Calculated properties

CaSbIO7 [#74]; r2SCAN+rVV10; formation energy -1.40 eV/atom